Simulation summary

With DFT-r2SCAN, we obtain for CaPt(BO3)2 (R-3) a square root of the c-axis mean-square displacement (MSD) of O at 298 K of 0.094 Å and a 298 K rms displacement ⟨u_⊥c²⟩^(1/2) of oxygen atoms of 0.072 Å.